First-principles data

DFT-r2SCAN run on CuZn4Ga (#140) finished: optical absorption per unit volume of a small spherical particle in water between 400 and 700 nm = 8.0 μm²/μm³, optical absorption per unit volume of a small spherical particle in water between 700 and 1350 nm = 2.5 μm²/μm³
DFT-r2SCAN run on LaPd2SbAs (#129) finished: Sb quadrupolar coupling constant CQ (absolute value) = 39.7 MHz, highest ν_NQR(Sb) = 11.9 MHz, zz component of the As electric-field-gradient tensor in its principal axis system = -9.36 ×10²¹ V/m², ηQ(As) = 0.00, As quadrupolar coupling constant CQ (absolute value) = 70.4 MHz, highest ν_NQR(As) = 35.2 MHz
DFT-r2SCAN run on BaRhAsO6 (#149), temperature: 300 K finished: intragrain lattice thermal conductivity along a for a grain size of 100 nm = 6.3 W/m·K, grain-interior phonon thermal conductivity parallel to b at 100 nm grain size = 6.3 W/m·K, lattice contribution to the thermal conductivity along c within one grain of size 100 nm = 2.5 W/m·K
DFT-r2SCAN run on Sr2Pd(OH)8 (#14) finished: electron band mass = 3.20 mₑ
r²SCAN with HSE06 band edges run on CsSi(P2O7)F (#4), chlorine at the oxygen position (Cl(O)), Wyckoff position 2a (0.3, 0.39, 0.41) (remark: further charges may be stable) finished: E(-/+) - E_VBM = 4.03 eV, E_CBM - E(-/+) = 3.24 eV
Boltzmann equation in r²SCAN+rVV10 run on CsKAl2O4 (#61), temperature: 300 finished: r2SCAN+vdW average phonon linewidth-to-frequency ratio at room temperature = 4.9 %, relative coherence contribution to the lattice thermal conductivity at room temperature (dispersion-corrected r2SCAN) = 50 %
r²SCAN + spin-orbit coupling run on Bi2ZnO4 (C2/m), holes finished: max. power factor/τ (Seebeck magnitude ≥ 100 μV/K, T = 300 K) = 4.2 ×10¹⁰ W/(m K² s)
r²SCAN+rVV10 run on InSnTe3 (C2/m) finished: phonon cutoff frequency = 171 cm^-1, DOS-weighted average phonon frequency ωav = 89 cm^-1, Debye temp. (from avg. phonon frequency) = 171 K, largest phonon DOS gap = 0 cm^-1, zero-point energy (ZPE) = 16.6 meV atom⁻¹, specific heat cv at 298 K = 0.199 kJ/(kg K)